Simulation summary

Within r2SCAN+U, CsMnGa₂(PO₄)₃·2H₂O (#15) is found to have a m(Mn) of 4.19 μB. Pd14GaAl (P4/mmm) was studied in r2SCAN, where its CIE 1976 lightness equals 85, its a* coordinate in CIELAB color space equals 1, its color parameter b* equals 5 and its chroma in the CIE L*a*b* colour space equals 5. Within SevenNet-l3i5 (machine-learned potential), GaGeSb (P-3m1) is found to have a volume of 27.4 Å3/atom. A random substitutional alloy of CuIn₀.₂₅Al₀.₇₅Se₂ (#122) was studied in HSE06, where its calculated VBM–CBM gap equals 1.77 eV. NiIr3 (P4/mmm) was studied in r2SCAN, where its bare conduction-electron plasma energy Ep equals 7.64 eV, its lowest bare plasma energy over all polarisations equals 7.18 eV, its plasmonic FOM (−Re ε/Im ε) at 633 nm equals 0.68, its solar absorptance αs (opaque) equals 21 %, its luminous transmittance of a 10 nm thick film equals 10 % and its width of the hyperbolic frequency range equals 0.00 eV. A neutral Se-on-Te antisite (site 1 of 2) in Nb2SSeTe2 (P3m1) (24-atom cell, from the pure elements) was studied in r2SCAN-L (remark: doubtful: it includes the strain energy of another functional's geometry), where its defect formation enthalpy ΔHf equals -0.88 eV. Within HSE06, the (Li_Zn–F_O) defect complex in InGaZnO₄ (#10) (an ordered alloy) is found to have a spin magnetic moment in the +2 charge state of 2 μB, a spin magnetic moment in the +1 charge state of 1 μB and a spin magnetic moment in the 0 charge state of 0 μB. Within r2SCAN+rVV10, CsLi₂Br₂Cl (#63) is found to have an average electron effective mass of 0.40 m_e. PdAg3 (I4/mmm) was studied in HSE06, where its volume equals 16.9 Å3/atom. Within r2SCAN, Sr2ZnO3 (Pnma) is found to have a Zn–O nearest-neighbor distance of 1.96 angstrom and a Sr–O nearest-neighbor distance of 2.48 angstrom. C₁₈H₂₀O₈P₂Pb (#5) was studied in r2SCAN+rVV10, where its density of states effective mass for electrons equals 5.6 m_e, its NC (300 K) equals 3.3e+20 cm⁻³, its energy separation between the two lowest conduction bands equals 0.01 eV, its hole effective mass equals 3.2 m_e, its mdh* equals 5.0 m_e and its VB effective density of states at 300 K equals 2.8e+20 cm⁻³. InAsSe3 (C2/m) was studied in r2SCAN with spin–orbit coupling (remark: The undoped crystal's own electrons and holes change the coefficient by 10 μV/K or more up to 10¹⁹ per cm³ at 600 K and up to 10²⁰ at 900 K, and the second set's often at heavier doping and lower temperature too. Those values, of which some even have their sign reversed, hang on the gap, and on giving electrons and holes the same relaxation time. r2SCAN usually makes a gap too narrow. HSE06 gives these bands a gap of 0.87 eV), where its 300 K thermoelectric power (TEP) without doping equals -292 μV K⁻¹ and its 900 K thermoelectric power (TEP) without doping equals -127 μV K⁻¹. the Si(110)/InSb(110) interface was studied in r2SCAN+rVV10 with HSE06 band edges, where its valence band discontinuity ΔEv (positive if higher in Si) equals 0.00785 eV and its conduction band discontinuity ΔEc (positive if higher in Si) equals 1.03 eV. Experiment gives the interface of Si with InSb a valence band offset of 0 eV (in size, (110) face, amorphous Si overlayer, photoemission) and a conduction band offset of 0.94 eV (Si's edge is the higher, (110) face, amorphous Si on InSb(110), photoemission). Within r2SCAN with HSE06 band edges, V_Ge in Cu₂CdGeSe₂S₂ (#42) (in the growth that favours it most) is found to have a formation energy (charge +2, Fermi level at VBM) of 2.68 eV, a formation energy (charge +1, Fermi level at VBM) of 3.12 eV, a formation energy (charge -2, Fermi level at VBM) of 5.21 eV, a formation energy (charge -3, Fermi level at VBM) of 6.06 eV and a formation energy (charge -4, Fermi level at VBM) of 7.97 eV. W substituting for Al in MnAl (Pm-3m) (6.25% W) was studied in r2SCAN, where its N(E) within ~0.4 eV of EF equals 0.530 states/eV per atom, its spin polarization near the Fermi level equals -31.86 %, its net spin magnetisation per cell equals 51.64 μB and its largest local magnetic moment (spin contribution) equals 3.405 μB. Mgᵢ in cubic Y₂O₃ (#206) was studied in HSE06 (remark: further charges may be stable), where its ZPL energy for hole capture by the +1 charge state equals 4.74 eV, its lattice relaxation energy for hole capture by the +1 charge state equals 1.24 eV, its ⟨ħω⟩ (h⁺ capture, initial q = +1) equals 50 meV, its Huang–Rhys factor (lower bound) for hole capture in the +1 charge state equals 24.7, its classical NMP hole-capture barrier (initial charge state +1) equals 2.47 eV and its luminescence peak if a centre of charge +1 captures a hole radiatively equals 3.50 eV. Within r2SCAN, Li₃Zn₂SbO₆ (#12) is found to have a density of 5.32 g/cm³, a decomposition energy ΔEd (compound minus competing phases) of 13 meV/atom and an atomization energy per atom of 4.15 eV/atom. ordered Hf₀.₅Zr₀.₅Nb₂MoC₃ (#6) was studied in r2SCAN, where its mean Nb-site bond distance (CN = 3) equals 2.188 angstrom. Within r2SCAN with spin–orbit coupling, C14 Laves phase ThMn2 (P63/mmc) is found to have a m_orb(Th) for M ∥ c of 0.008 μB and a Th orbital magnetic moment (spin quantization axis along [120]) of 0.002 μB. ordered Cd₀.₅Zn₀.₅Se₀.₂₅Te₀.₇₅ (#156) was studied in sX-LDA, where its calculated VBM–CBM gap equals 0.82 eV. Within r2SCAN, the AlGaAs₂(001)–Sc₃Si₅ interface is found to have an interfacial energy γ of 0.254 J/m^2. Within HSEsol, ζ-Fe2N-type CV₂ is found to have a N(E) within ~0.4 eV of EF of 0.366 states/eV per atom. Cd₅ZnSe₄Te₂ (#8) was studied in HSE06, where its calculated width of the largest electronic gap close to EF equals 1.329 eV and its calculated energy gap between occupied and unoccupied states equals 1.329 eV. Within the study of adsorption in HSE06+D4 (starting from r2SCAN's structures), the (010) wolframite-type ScTaO₄ surface (#13) is found to have a ΔE_ads(OH) at the HSE06-D4 level of 1.98 eV. MgS (#216) was studied in r2SCAN, where its shear modulus μ equals 21 GPa and its elastic modulus equals 57 GPa. Within r2SCAN, Na2Zn(SeO4)2·2H2O (P-1) is found to have a mean onsite force constant of the sodium atoms of 41 N/m, a mean onsite force constant of the zinc atoms of 143 N/m, a mean onsite force constant of the hydrogen atoms of 249 N/m, a mean onsite force constant of the selenium atoms of 946 N/m and a mean onsite force constant of the oxygen atoms of 320 N/m. Ruthenium-99 Mössbauer spectra of CaRu₂Zn₂B (#123) was studied in r2SCAN, where its Ru IS vs. Ru metal equals -0.34 mm/s, its Mössbauer quadrupole coupling of ruthenium equals 1.04 mm/s, its EFG Vzz (Ru) equals 13.4 ×10²¹ V/m² and its electric field gradient asymmetry η at the ruthenium nucleus equals 0.56. The La 3d core level of La3MgIr2 (Ibam) (reference: fcc lanthanum, in space group 225) was studied in r2SCAN, where its initial-state contribution to the core-level shift equals -0.52 eV. TlCrWO₆ (#149) was studied in r2SCAN+U, where its density of states effective mass for electrons equals 1.4 m_e, its NC (300 K) equals 4e+19 cm⁻³, its energy separation to the next conduction band of the same spin equals 0.55 eV, its hole effective mass equals 5.3 m_e, its mdh* equals 7.8 m_e and its VB effective density of states at 300 K equals 5.5e+20 cm⁻³. Within PBEsol+DMFT, neutral V_O (site 6 of 7) in BaCrP₂O₇ (#2) (44-atom cell) is found to have a long-time d-shell moment in the paramagnet (maximum over sites) of 3.969 μB and a largest instantaneous d-shell magnetic moment of 4.019 μB. A neutral Cd vacancy in CdHg2S3 (I-4m2) (30-atom cell) was studied in MS-B86bl (remark: doubtful: the moment doesn't fit the electron count, so bands are partly filled on this k-mesh), where its net spin magnetisation per cell equals 0.778 μB and its largest local magnetic moment (spin contribution) equals 0.045 μB. Zn₃V₂O₈ (#64) was studied in Boltzmann equation in r2SCAN, where its proportion of κL due to wave-like phonon tunnelling at 300 K (Boltzmann equation, r2SCAN) equals 16.72 %, its max/min LTC anisotropy at 300 K (DFT-r2SCAN + BTE) equals 1.26, its r2SCAN BTE phonon thermal conductivity κph in the direction of poorest heat conduction at 300 K equals 3.05 W m⁻¹ K⁻¹, its mean fractional phonon linewidth at T = 300 K from r²SCAN Boltzmann transport calculations equals 3.87 % and its r²SCAN-calculated mean κph at 300 K equals 3.32 W m⁻¹ K⁻¹.